r2SCAN run on Hf2ZnC (R-3m), neutral Hf vacancy, 28-atom cell finished: mean outward NN displacement Δr around the defect = 0.124 angstrom, greatest distance moved by any host atom = 0.255 angstrom
r2SCAN run on Ca-Rh-Pd compound Ca₄RhPd₃ (No. 123), neutral Rh antisite on the Pd site (site 1 of 3), 32-atom cell finished: mean outward NN displacement Δr around the defect = -0.031 angstrom, greatest distance moved by any host atom = 0.031 angstrom
r2SCAN run on Ca-Au-In compound CaAu₂In (No. 225), neutral Ca antisite on the Au site, 32-atom cell finished: mean outward NN displacement Δr around the defect = 0.182 angstrom, greatest distance moved by any host atom = 0.263 angstrom
r2SCAN run on FSeY (No. 129), neutral F vacancy defect, 24-atom cell finished: mean outward NN displacement Δr around the defect = 0.025 angstrom, greatest distance moved by any host atom = 0.059 angstrom
r2SCAN run on inverse trirutile Cr2WO6 (P42/mnm), neutral W-on-Cr antisite, 36-atom cell (remark: not the ground state) finished: mean outward NN displacement Δr around the defect = -0.017 angstrom, greatest distance moved by any host atom = 0.133 angstrom
r2SCAN run on BaYCu₂Ge₂ (barium yttrium copper germanide) (No. 164), neutral Ba vacancy defect, 24-atom cell finished: mean outward NN displacement Δr around the defect = 0.023 angstrom, greatest distance moved by any host atom = 0.073 angstrom
r2SCAN run on AsMgNi₂O₆ (No. 146), neutral Ni vacancy defect (site 2 of 2), 40-atom cell finished: mean outward NN displacement Δr around the defect = 0.117 angstrom, greatest distance moved by any host atom = 0.291 angstrom
r2SCAN run on Ge₂Nb₃SiTi₃ (No. 157), neutral Nb antisite on the Ti site, 27-atom cell finished: mean outward NN displacement Δr around the defect = 0.015 angstrom, greatest distance moved by any host atom = 0.056 angstrom
r²SCAN+D3(BJ) run on Al₃B₅N₅P₃ (No. 8), neutral B vacancy defect (site 1 of 5), 32-atom cell (remark: doubtful: the cell, or its vacuum, may be too small for this result) finished: mean outward NN displacement Δr around the defect = 0.672 angstrom, greatest distance moved by any host atom = 0.868 angstrom
r2SCAN run on TiSi (titanium silicide) (No. 63), neutral Si vacancy defect, 24-atom cell finished: mean outward NN displacement Δr around the defect = -0.011 angstrom, greatest distance moved by any host atom = 0.149 angstrom
r2SCAN run on Cu-Zn-In compound Cu₆Zn₆In (No. 12), neutral Zn vacancy defect (site 3 of 3), 26-atom cell finished: mean outward NN displacement Δr around the defect = -0.039 angstrom, greatest distance moved by any host atom = 0.353 angstrom
r2SCAN run on Ni₇Ge₄ (nickel germanide) (No. 187), neutral Ni antisite on the Ge site (10-fold site), 33-atom cell finished: mean outward NN displacement Δr around the defect = -0.077 angstrom, greatest distance moved by any host atom = 1.150 angstrom
r2SCAN run on C₄NbSi₂Ti (No. 156), neutral C vacancy defect (next to 3 Si and 1 Ti), 32-atom cell finished: mean outward NN displacement Δr around the defect = -0.002 angstrom, greatest distance moved by any host atom = 0.220 angstrom
r2SCAN run on Ca₂LiNTe (No. 123), neutral Li vacancy defect, 30-atom cell finished: mean outward NN displacement Δr around the defect = 0.272 angstrom, greatest distance moved by any host atom = 0.272 angstrom
r2SCAN run on ordered TiPdAuIn₀.₅Al₀.₅ (No. 115), neutral Au antisite on the Ti site (8-fold site), 32-atom cell finished: mean outward NN displacement Δr around the defect = 0.127 angstrom, greatest distance moved by any host atom = 0.155 angstrom
r2SCAN run on Sc2V2GeSi (P4mm), neutral Sc-on-V antisite, 24-atom cell (remark: doubtful) finished: mean outward NN displacement Δr around the defect = 0.110 angstrom, greatest distance moved by any host atom = 0.138 angstrom
r2SCAN run on Mg3Ga2O6 (R3m), neutral Mg vacancy (site 1 of 3), 33-atom cell finished: mean outward NN displacement Δr around the defect = 0.152 angstrom, greatest distance moved by any host atom = 0.171 angstrom